compound & symmetry & method & isotropic Eliashberg T$_c$ [K] & expt. \\
\hline
Sc$_3$Y$_2$Se$_5$ & R$\bar{3}$m & isotropic Eliashberg theory in r²SCAN & 8.4 & - \\
pyrite-type CuS$_2$ & - & isotropic Eliashberg theory in r²SCAN & 1.5 & superconducting temperature 1.56 K \\
Al$_2$Mo$_3$Ge$_4$ & C222 & isotropic Eliashberg theory in r²SCAN & 0.6 & - \\
ZrTa2C3 & Immm & isotropic Eliashberg theory in r²SCAN & 6.4 & - \\
RhGa5 & I4/mcm & isotropic Eliashberg theory in PBEsol & 3.2 & - \\
Ba$_3$O$_2$Cl & P$\bar{3}$m1 & isotropic Eliashberg theory in r²SCAN & 0.9 & - \\
MoVTi$_2$C$_4$ & P6$_3$/mmc & isotropic Eliashberg theory in r²SCAN & 0.7 & - \\
Zr2Ta3C4O & R-3m & isotropic Eliashberg theory in PBEsol & 11.6 & - \\